Q: What does r2SCAN+rVV10 give for FrAtBr2 (R-3m)?
A: The energy above hull (E_hull) is 0.0 meV per atom, the ρ_calc is 6.05 g/cm^3 and the spin-orbit-corrected formation energy per atom is -1.147 eV atom⁻¹.

Task: estimate the r2SCAN+rVV10 result for cubic LaSe (100) on top of trigonal Ge2Sb2Te5 (0001) (remark: this method failed a lab check: work of separation).
Answer: ideal work of separation (W_sep) 0.77 J/m²

Task: estimate the r2SCAN meta-GGA result for the Ba-Au-In-Sn compound Ba2AuIn3Sn4 (P-4m2).
Answer: mean atomic volume 30.2 A^3/atom

Q: What does r2SCAN meta-GGA give for (NH4)2NaRh(NO2)6 (Fm-3) (remark: has imaginary modes)?
A: The electronic contribution to the dielectric constant is 3.00, the index of refraction is 1.73, the n_max − n_min is 0.000, the sub-gap reflectivity R is 0.072, the α_e is 27.7 Å³ per formula unit and the maximum polar-mode LO frequency ω_LO is 3516 cm^-1.
Experiment gives (NH4)2NaRh(NO2)6 (Fm-3) a refractive index of 1.68.